Calculated properties

crystal	space group	theory	remark	ratio of bulk modulus to shear modulus	v$_l$ [km s⁻¹]	shear sound velocity [km s⁻¹]	Debye sound velocity v$_D$ [km s⁻¹]	θ$_D$ [K]	theoretical minimum κ$_L$ [W/(m K)]
triclinic C$_{18}$H$_{20}$Cl$_6$N$_2$O$_2$Pt	P-1	r2SCAN+rVV10	-	2.71	3.11	1.55	1.73	231	0.69
tetragonal Sc$_2$FeNiC	P4/mmm	r²SCAN	metallic, and in good metals electrons carry most of the heat	1.76	6.63	3.77	4.19	509	1.3
cubic La$_2$Pd$_2$O$_7$	Fd-3m	r²SCAN	-	2.29	6.38	3.36	3.75	473	1.3
tetragonal MgV$_2$Pd$_9$	P4/mmm	r²SCAN	metallic, and in good metals electrons carry most of the heat	2.53	5.02	2.55	2.86	347	0.94
cubic Ca$_6$Sn$_2$NSe	Fm-3m	r2SCAN+rVV10	metallic, and in good metals electrons carry most of the heat	1.59	5.03	2.94	3.26	324	0.68
tetragonal Ni$_2$ZnAl$_2$	P4/mbm	r²SCAN	metallic, and in good metals electrons carry most of the heat	2.03	6.26	3.42	3.81	486	1.3
monoclinic Sc$_2$NiPtSb$_2$	Pm	r²SCAN	-	1.80	5.02	2.84	3.16	346	0.81
orthorhombic Tm$_5$Si$_2$Sb$_2$	Cmce	r²SCAN	metallic, and in good metals electrons carry most of the heat	1.59	3.85	2.25	2.49	255	0.55
LaZrTaN3	P21/m	r²SCAN	metallic, and in good metals electrons carry most of the heat	1.77	6.46	3.67	4.08	512	1.4
tetragonal Sr$_2$Pd$_4$AgGe$_3$	P-4m2	r²SCAN	metallic, and in good metals electrons carry most of the heat	4.22	3.99	1.69	1.91	209	0.55
Ca2Ag3Al	P63/mmc	r²SCAN	metallic, and in good metals electrons carry most of the heat	2.06	4.31	2.34	2.61	280	0.65
orthorhombic OsGa$_2$	Fddd	r²SCAN	-	1.87	5.17	2.89	3.22	396	1.0
orthorhombic ZrVMn	Imma	r²SCAN	metallic, and in good metals electrons carry most of the heat	1.78	5.27	2.98	3.32	387	0.96
monoclinic RhTi$_2$Se$_4$	C2/m	r²SCAN	metallic, and in good metals electrons carry most of the heat	1.88	4.94	2.76	3.07	342	0.82
rhombohedral Fe$_4$NiGa$_2$	R-3m	r²SCAN	metallic, and in good metals electrons carry most of the heat	2.12	5.60	3.01	3.36	437	1.2
tetragonal HfPt$_6$Sn	P4/mmm	r²SCAN	metallic, and in good metals electrons carry most of the heat	2.81	4.25	2.09	2.35	276	0.73
hexagonal MgMoN$_2$	P6$_3$/mmc	r²SCAN	-	1.31	9.15	5.63	6.21	869	2.5
rhombohedral RbHf$_2$(PO$_4$)$_3$	R-3c	r²SCAN	-	2.32	6.64	3.47	3.88	472	1.3
orthorhombic InGaN$_2$	Pmc2$_1$	r²SCAN	-	2.11	6.38	3.44	3.84	482	1.3
SrY2Zn3	P4/mmm	r²SCAN	metallic, and in good metals electrons carry most of the heat	1.64	4.16	2.41	2.68	274	0.59
tetragonal La$_2$YCu$_2$	P4/mbm	r²SCAN	metallic, and in good metals electrons carry most of the heat	4.86	3.19	1.28	1.45	146	0.36
trigonal Ti$_3$Te$_4$Se$_2$	P3m1	r2SCAN+rVV10	metallic, and in good metals electrons carry most of the heat	1.53	3.19	1.89	2.09	211	0.44
monoclinic Ca$_2$PtSi$_2$	C2/m	r²SCAN	metallic, and in good metals electrons carry most of the heat	1.70	5.01	2.88	3.19	346	0.79
monoclinic K$_2$Be(SeO$_4$)$_2$·2H$_2$O	P2$_1$/c	r²SCAN	-	1.99	4.04	2.22	2.47	311	0.84
tetragonal Ni$_2$PtGa	P4/mmm	r²SCAN	metallic, and in good metals electrons carry most of the heat	2.32	5.12	2.68	3.00	385	1.1
Sn2P2Se6	P21/c	r2SCAN+rVV10	-	1.71	3.00	1.72	1.91	193	0.41
CaRhIr2B2	Cmmm	r²SCAN	metallic, and in good metals electrons carry most of the heat	1.78	5.92	3.36	3.74	471	1.3
tetragonal ZrSb$_4$O$_{12}$	I4/mmm	r²SCAN	-	1.53	7.22	4.27	4.73	601	1.6
tetragonal Fe$_4$Co$_5$	I4/mmm	r²SCAN	metallic, and in good metals electrons carry most of the heat	1.77	6.40	3.64	4.04	536	1.5
Ti2FeSi2	C2/m	r²SCAN	metallic, and in good metals electrons carry most of the heat	1.51	7.54	4.47	4.96	613	1.6
Chevrel phase LiMo6Se8	R-3	r²SCAN	metallic, and in good metals electrons carry most of the heat	4.10	3.05	1.31	1.48	160	0.42
cubic Ta$_3$CuAl$_2$C	Fd-3m	r²SCAN	metallic, and in good metals electrons carry most of the heat	1.45	5.92	3.55	3.93	484	1.2